Computed values

Formula; Space group; System; Functional; Longest Si–neighbour distance in the first coordination sphere [Å]; Strain perpendicular to the (001) plane [%]
Zn2Si2PSb2As; C2; +3% biaxial strain in the (001) plane; HSE06; 2.596; -2.025